{"compound": "Pt(110)/Nb3S4(10-10) interface", "method": "r2SCAN+rVV10", "work of separation [J/m2]": 2.79, "shortest nearest-neighbor distance across the interface [angstrom]": 2.24, "contact potential difference [eV]": 1.84}
{"compound": "Zn2WO4", "space_group": "C2/c", "system": "F on O's site, site 8f at 0.15 0.29 0.68", "method": "HSE06", "remark": "further charges may be stable", "(+1/0) level relative to the valence band maximum [eV]": 0.69, "(+1/0) level's depth below the conduction band minimum [eV]": 1.18, "(0/-1) level relative to the valence band maximum [eV]": 1.12, "(0/-1) level's depth below the conduction band minimum [eV]": 0.75}
{"compound": "PdAuNi2Sn8", "space_group": "I4/mmm, no. 139", "method": "r2SCAN", "enthalpy of formation [eV atom⁻¹]": -0.14}
{"compound": "GeSe1.5S0.5", "space_group": "I-42d", "system": "random alloy", "method": "HSE06", "band gap from the valence band maximum to the conduction band edge near k = (0.23, 0, 1) [eV]": 2.71, "bandgap to the lowest conduction state at the zone-edge wave vector (0.5, 0.5, 0) [eV]": 2.88}
{"compound": "TaVP", "space_group": "Pnma, no. 62", "method": "r2SCAN", "abs(CQ) for V [MHz]": 2.68, "max. NQR freq. (V) [MHz]": 0.560, "electric field gradient Vzz at P [×10²¹ V/m²]": 2.56, "P quadrupolar asymmetry parameter ηQ": 0.36}
{"compound": "Ag2AuSn", "space_group": "I-4m2, no. 119", "method": "r2SCAN", "remark": "metallic, and in good metals electrons carry most of the heat", "electronic thermal conductivity κe at 300 K estimated using the Wiedemann-Franz law [W m⁻¹ K⁻¹]": 63, "B/G": 4.86, "speed of sound (longitudinal) [km/s]": 3.21, "shear wave velocity [km/s]": 1.29, "average sound velocity [km/s]": 1.46, "TD [K]": 163, "minimum lattice thermal conductivity [W m⁻¹ K⁻¹]": 0.45}
{"compound": "Sc6SiSe5", "space_group": "C2/m, no. 12", "method": "r2SCAN", "superconducting Tc for a Coulomb pseudopotential of 0.10 [K]": 0.00, "superconducting Tc for a Coulomb pseudopotential of 0.16 [K]": 0.00}
{"compound": "Sc4Pd5Cu", "space_group": "P4/mmm, no. 123", "method": "r2SCAN", "R at λ = 450 nm [%]": 35, "R at λ = 550 nm [%]": 40, "R at λ = 633 nm [%]": 50, "R at λ = 650 nm [%]": 52}
{"compound": "SiTe2(0001)/CaZrO3(001) interface", "method": "r2SCAN+rVV10", "shortest nearest-neighbor distance across the interface [angstrom]": 3.05, "interface dipole potential [eV]": 0.06}
{"compound": "BiPO4", "space_group": "P21/m, no. 11", "system": "Zr substituting for Bi", "method": "r2SCAN with HSE06 band edges", "no. of unpaired electrons for defect charge +1": 0.00, "no. of unpaired electrons for defect charge 0": 1, "no. of unpaired electrons for defect charge -1": 0.00}
{"compound": "Ca2CuGa3", "space_group": "Cm", "method": "r2SCAN", "Ca 3d projected DOS at the Fermi level (states/eV per Ca atom)": 0.45, "Cu 3d projected DOS at the Fermi level (states/eV per Cu atom)": 0.12, "Ga 4s projected DOS at the Fermi level (states/eV per Ga atom)": 0.035, "Ga 4p projected DOS at the Fermi level (states/eV per Ga atom)": 0.51}
{"compound": "PaP2 (100)", "space_group": "P4/nmm, no. 129", "system": "outermost layer a half layer of PaP2, subsurface PaP2", "method": "r2SCAN", "E_surf [J/m2]": 1.41}